First-principles data

| crystal | space group | case | theory | result |
|---|---|---|---|---|
| BaIr$_2$GeP | I4mm | - | r²SCAN | Ba 5d projected DOS at the Fermi level (states/eV per Ba atom) 0.50; Ir 5d projected DOS at the Fermi level (states/eV per Ir atom) 0.27; Ge 4s projected DOS at the Fermi level (states/eV per Ge atom) 0.027; Ge 4p projected DOS at the Fermi level (states/eV per Ge atom) 0.29; P 3p projected DOS at the Fermi level (states/eV per P atom) 0.20 |
| FeNiSn$_4$ | P4/mcc | - | r²SCAN | site-projected magnetic moment of Fe 2.50 Bohr magnetons; site-projected magnetic moment of Sn -0.03 Bohr magnetons |
| Fe$_2$NbIn | P4/mmm | - | r²SCAN | CIELAB lightness 80; a* 1; b* 3; C* 3 |
| Sr$_2$ZnSi | Amm2 | - | r²SCAN | μ_0M_s 0.022 T; DOS spin polarization at E$_F$ 24 % |
| Sr$_2$Co$_2$CuO$_5$ | Amm2 | - | GGA-PBEsol | net magnetization 0.35 μ_B/atom |
| scheelite-type PrAsO$_4$ | - | p-type transport | HSE | maximum power factor divided by relaxation time at room temperature 19 ×10¹⁰ W/(m K² s); maximum power factor divided by relaxation time at 600 K 29 ×10¹⁰ W/(m K² s); maximum power factor divided by relaxation time at 900 K 32 ×10¹⁰ W/(m K² s) |
| Cu11Ga | Cmmm | - | r²SCAN | plasma frequency 7.79 eV; square root of the mean-square Fermi velocity 9.74 ×10⁵ m/s; electrical resistivity times electron MFP 8.17 ×10⁻¹⁶ Ω m²; minimum plasma frequency 7.67 eV; Drude plasma energy (maximum over directions) 8.02 eV; product of resistivity and electron mean free path along the most favourable axis 7.87 ×10⁻¹⁶ Ω m² |
| Al$_{12}$Si | Im$\bar{3}$ | - | r²SCAN | interband imaginary permittivity ε″ at 0.5 eV 409; interband imaginary permittivity ε″ at 0.75 eV 231; interband imaginary permittivity ε″ at 1 eV 126; interband imaginary permittivity ε″ at 1.25 eV 65; interband imaginary permittivity ε″ at 1.5 eV 42; interband imaginary permittivity ε″ at 2 eV 19 |